Within r2SCAN meta-GGA, palladium selenide (Pd4Se) [P-421c] is found to have a bulk modulus of 149 GPa.